formula & symmetry & functional & result \\
\hline
BaBe2P2 & I4/mmm & DFT (PBEsol) & conventional cell volume 175.3 Å³; number of atoms in the cell 10 \\
BaAgGe & P-6m2 & r2SCAN meta-GGA & conventional cell volume (Z = 1) 86.72 Å³ \\
CaBi2 & Cmcm & HSE06 hybrid DFT & conventional cell volume 371.0 Å³; number of atoms in the cell 12 \\
ZrSi3 & Pm-3m & GAM & conventional cell volume 55.08 Å³; number of formula units Z 1 \\
KNbSe3 & R3m & DFT (PBE) & conventional cell volume (hexagonal axes, 15 atoms) 421.2 Å³ \\
In3AlAs4 & P3m1 & DFT-LDA & conventional cell volume 209.3 Å³; number of formula units Z 1 \\
Hf2N2S & P-3m1 & DFT (PBEsol) & conventional cell volume 69.38 Å³; number of atoms in the cell 5 \\
Mg2B5 & C2/m & r2SCAN meta-GGA & conventional cell volume 282.8 Å³; number of formula units Z 4; volume per atom 10.10 Å³ \\